{"compound": "tetragonal DyPd₂Si₂", "space_group": "I4/mmm, #139", "method": "r2SCAN", "volume of the unit cell (10 atoms) [Å³]": 168.8}
{"compound": "trigonal Cd₃MgO₈Zn₄", "space_group": "P3m1, #156", "method": "CHGNet 0.3.0 (machine-learned potential)", "cell volume [Å³]": 224.9, "number of atoms in the cell": 16}
{"compound": "orthorhombic InK₂O₂Se₂Tl", "space_group": "Pmm2, #25", "method": "PBEsol", "cell volume V (Z = 2) [Å³]": 420.8}
{"compound": "rhombohedral CsO₈RbS₂Sr", "space_group": "R3m, #160", "method": "PBEsol", "unit cell volume (hexagonal axes, Z = 3) [Å³]": 611.3, "volume per atom [Å³]": 15.68}
{"compound": "cubic CrMn₂Ru", "space_group": "Fm-3m, #225", "method": "PBEsol", "remark": "doubtful", "cell volume V [Å³]": 197.9, "number of formula units Z": 4}
{"compound": "AuAg2In", "space_group": "P3m1", "method": "r2SCAN", "conventional cell volume [Å³]": 75.14, "number of atoms in the cell": 4}
{"compound": "tetragonal KRbSe", "space_group": "P4/nmm, #129", "method": "r2SCAN+rVV10", "unit cell volume (6 atoms) [Å³]": 217.3}
{"compound": "AgCdSb", "space_group": "F-43m", "method": "PBEsol", "unit cell volume [Å³]": 279.6, "number of atoms in the cell": 12}
{"compound": "P4SeS", "space_group": "P-1", "method": "r2SCAN+D3(BJ)", "unit cell volume [Å³]": 274.1, "number of formula units Z": 2}
{"compound": "cubic O₇V₂Zr", "space_group": "Pa-3, #205", "method": "r2SCAN", "unit cell volume [Å³]": 708.4, "number of formula units Z": 4}
{"compound": "tetragonal Au₃InNi", "space_group": "I4mm, #107", "method": "r2SCAN", "cell volume V (10 atoms) [Å³]": 169.0}
{"compound": "tetragonal Al₂LuO₆Y", "space_group": "I-42m, #121", "method": "r2SCAN", "unit-cell volume [Å³]": 198.4, "number of formula units Z": 2, "volume per atom [Å³]": 9.921}
{"compound": "monoclinic NbNiSi₂Ta", "space_group": "Cm, #8", "method": "MACE-MPA-0 (machine-learned potential)", "volume of the unit cell [Å³]": 140.8, "number of formula units Z": 2}
{"compound": "monoclinic ordered Sn₀.₂₅Ge₀.₇₅Se", "space_group": "Cm, #8", "method": "LDA", "unit cell volume (16 atoms) [Å³]": 370.5, "volume per atom [Å³]": 23.16}
{"compound": "tetragonal KN3", "space_group": "I4/mcm", "method": "r2SCAN+rVV10", "cell volume V [Å³]": 252.5, "number of formula units Z": 4, "volume per atom [Å³]": 15.78}
{"compound": "monoclinic Ag₂CdNiO₄", "space_group": "P2/c, #13", "method": "r2SCAN+U", "volume of the conventional unit cell [Å³]": 207.2, "number of formula units Z": 2}